Calculated properties

At the r2SCAN level, BaCaCuGe3 (Fmmm) shows an ε2^inter(3 eV) of 11 and an ε2^inter(5 eV) of 7.2.
According to r2SCAN, Ni2 Sc3 (R-3, rhombohedral) has an ε2^inter(0.5 eV) of 87, an ε2^inter(0.75 eV) of 57, an ε2^inter(1 eV) of 41, an ε2^inter(1.25 eV) of 30, an ε2^inter(1.5 eV) of 23 and an ε2^inter(2 eV) of 20.
At the r2SCAN level, MgZrAu2Ga2 (P-6m2) shows an ε2^inter(0.5 eV) of 17, an ε2^inter(0.75 eV) of 32, an ε2^inter(1 eV) of 31, an ε2^inter(1.25 eV) of 19, an ε2^inter(1.5 eV) of 21 and an ε2^inter(2 eV) of 16.
At the r2SCAN level, C1 Sb3 Zr5 (P63/mcm, hexagonal) shows an ε2^inter(0.5 eV) of 67, an ε2^inter(0.75 eV) of 41, an ε2^inter(1 eV) of 32, an ε2^inter(1.25 eV) of 24, an ε2^inter(1.5 eV) of 24 and an ε2^inter(2 eV) of 22.
At the r2SCAN level, Ir2 Sc3 Si4 (C2/m, monoclinic) shows an ε2^inter(3 eV) of 14 and an ε2^inter(5 eV) of 9.6.
At the r2SCAN level, CaAu11Sn (C2/m) shows an ε2^inter(3 eV) of 8.1 and an ε2^inter(5 eV) of 5.0.
At the r2SCAN level, LaNi2In3 (P6/mmm) shows an ε2^inter(3 eV) of 13 and an ε2^inter(5 eV) of 8.9.
According to r2SCAN, Ag2 Mg3 Y1 (C2/m, monoclinic) has an ε2^inter(3 eV) of 5.9 and an ε2^inter(5 eV) of 3.0.